Calculated properties

- NaScAg2Cl6 (space group R3, No. 146): SevenNet-l3i5 (machine-learned potential) unit cell volume (hexagonal axes, Z = 3) 751.5 Å³
- SrMo8O12 (space group P4/mnc): r²SCAN unit-cell volume 523.3 Å³, number of atoms in the cell 42
- CaSb2O4 (space group C2/m): GGA-PBEsol unit cell volume 224.6 Å³, number of formula units Z 2
- Cd3ZnSe4 (space group P-43m): DFT-LDA unit cell volume (8 atoms) 208.5 Å³, volume per atom 26.06 Å³
- CuCo4AlSe8 (space group F-43m, No. 216): MACE-MPA-0 (machine-learned potential) unit cell volume 1036 Å³, number of formula units Z 4
- Sn2Pb2SeTe3 (space group C2/m, No. 12): PET-MAD-S 1.6 (machine-learned potential) unit cell volume 520.1 Å³, number of formula units Z 2
- Cd2CoSn (space group P63/mmc): r²SCAN unit cell volume (8 atoms) 150.5 Å³
- KAuSb (space group P63/mmc, No. 194): r²SCAN unit cell volume (6 atoms) 192.1 Å³, volume per atom 32.01 Å³
- MgCdZn2O4 (space group P-42m, No. 111): r²SCAN volume of the unit cell 102.5 Å³, number of atoms in the cell 8
- Co5Si3 (space group Cmmm): SevenNet-l3i5 (machine-learned potential) unit cell volume 170.6 Å³, number of formula units Z 2, volume per atom 10.66 Å³
- TiInO3 (space group R3c, No. 161): SevenNet-l3i5 (machine-learned potential) conventional cell volume (hexagonal axes, Z = 6) 360.5 Å³, volume per atom 12.02 Å³
- Li2ScSbS4 (space group C2/m): MACE-MPA-0 (machine-learned potential) volume of the conventional unit cell (Z = 2) 310.5 Å³